First-principles data

r2SCAN+U run on CuVO3 (space group C2/c) finished: volume of the conventional unit cell (40 atoms) = 486.0 Å³, volume per atom = 12.15 Å³
PBE run on NiMg (space group Pm-3m, No. 221) finished: volume of the conventional unit cell (2 atoms) = 28.33 Å³